First-principles data

DFT-HSE06 predicts that Ti8La7Sb8AsO48 (P1) has a volume of the unit cell (Z = 1) of 962.6 Å³.
DFT-r2SCAN gives Au9PdMgSc4 (I4) a unit cell volume of 541.5 Å³ and a number of formula units Z of 2.
PET-OMat-S (machine-learned potential) gives Ni2SrP2 (I4/mmm) a unit cell volume of 166.5 Å³ and a number of atoms in the cell of 10.
DFT-PBEsol predicts that TiV2HfO8 (Pmmm) has a conventional cell volume of 126.9 Å³ and a number of formula units Z of 1.
PET-OMat-S (machine-learned potential) gives La5N4Sb (C2/m) a unit cell volume (Z = 2) of 455.3 Å³.
DFT-HSE06 predicts that TiTaN3 (Pnma) has a cell volume of 193.2 Å³ and a number of formula units Z of 4.
DFT-r2SCAN gives indium(I) iodide (Cmcm) a conventional cell volume (8 atoms) of 303.0 Å³.
DFT-r2SCAN gives Eu2Si (Pnma) a cell volume V (Z = 4) of 347.3 Å³.
r2SCAN+U+rVV10 gives MgCrC2O6 (C2) a unit-cell volume of 385.2 Å³, a number of formula units Z of 4 and a volume per atom of 9.630 Å³.
DFT (LDA) gives Ta4N5 (I4/m) a cell volume of 194.6 Å³ and a number of atoms in the cell of 18.
DFT-r2SCAN predicts that Zr4Si3Sb5 (P-42m) has a conventional cell volume of 255.1 Å³, a number of formula units Z of 1 and a volume per atom of 21.26 Å³.
DFT-r2SCAN predicts that BaLaScTaO6 (F-43m) has a volume of the unit cell of 545.6 Å³ and a number of formula units Z of 4.